Computed values

HSE06 with spin-orbit coupling where it matters, at 300 K run on MgSi2C2 [P-6m2, No. 187] finished: HSE06 density-of-states hole mass m_dh = 2.80 m₀
HSE06 with spin-orbit coupling where it matters, at 300 K run on TlIn2GaTe4 [I222, No. 23] finished: HSE06 density-of-states hole mass m_dh = 0.59 m₀